Calculated properties

When AlGeSe (R-3m, #166) is calculated with r2SCAN and r2SCAN+rVV10, the clamped-ion dielectric permittivity ε(∞) is 7.56, the ionic contribution to the dielectric constant is 1.64, the RI is 2.75, the linear birefringence is 0.427, the sub-bandgap reflectance is 0.218 and the electronic part of the polarisability (αel) is 11.9 Å³ per formula unit.

We ran r²SCAN on CuSc3O5 (P-1, #2) and found that its theoretical density is 4.11 g/cm3, its E_hull (compound itself excluded from the hull) is 77 meV/atom and its energy of cohesion is 6.58 eV/atom.

We ran r2SCAN with spin–orbit coupling on Ni3Pt (P63/mmc, #194) and found that its local orbital moment on Pt for spin quantisation along the c axis is 0.084 μ_B and its orbital magnetic moment of platinum with spins along the a axis is 0.086 μ_B.

When Tl2CdSe2 (110) (Ibam, #72) is calculated with r2SCAN+rVV10, the E_surf is 0.3 J/m².

We ran r2SCAN+rVV10 on Hf2ZrS6 (C2/m, #12) and found that its B0 is 37 GPa.

We ran r2SCAN+rVV10 on Li(XeF2)3(AsF6) (P21, #4) and found that its size of the As NMR quadrupolar coupling CQ is 22.7 MHz and its highest As NQR frequency is 11.4 MHz.

When TaNbNi (Fmmm, #69) is calculated with r²SCAN, the near-Fermi-level density of states (DOS, window half-width ≈ 0.2 eV) is 0.982 states/eV per atom, the direction-averaged ωp is 3.927 eV and the ⟨ρλ⟩ (orientational average) is 10.05 10⁻¹⁶ Ω m².

When Ba2Pd4Ge3Bi (P-4m2) is calculated with r²SCAN, the spectral extent of optical hyperbolicity is 0.00 eV and the average imaginary part of the interband relative permittivity (800–2500 nm) is 35.